{"formula": "Cd2AgNaF6", "sg": "Pmc21", "xc": "r²SCAN+rVV10", "unit-cell volume (20 atoms) [Å³]": 280.4}
{"formula": "CdSnSe2", "sg": "P-6m2", "xc": "rVV10", "unit-cell volume [Å³]": 276.6, "number of atoms in the cell": 8}